First-principles data

[r2SCAN+rVV10] CsCd2Sb2 (I4/mmm): unit-cell volume = 337.6 Å³, number of atoms in the cell = 10